We ran r²SCAN on hexagonal LaNi4B (lanthanum nickel boride) (space group P6/mmm) (remark: without LO-TO splitting) and found that its maximum zone-center phonon frequency (no LO-TO splitting) is 579 cm⁻¹.
When monoclinic Sn2Se3Te (space group Pm) is calculated with HSE06+D3(BJ), the theoretical largest energy gap near the Fermi level is 0.415 eV and the theoretical highest occupied to lowest unoccupied eigenvalue gap is 0.415 eV.
When the (0001) surface of hexagonal Ce-Mg-Pt compound CeMgPt (space group P-62m) (Mg3Pt2-terminated, with Ce3Pt beneath) is calculated with r²SCAN, the vacuum work function is 3.50 eV.
We ran r²SCAN on monoclinic Li2Ta3N5 (lithium tantalum nitride) (space group C2/m) and found that its Ta 5d contribution to N(EF) in states per eV per Ta atom is 0.35 and its N 2p contribution to N(EF) in states per eV per N atom is 0.077.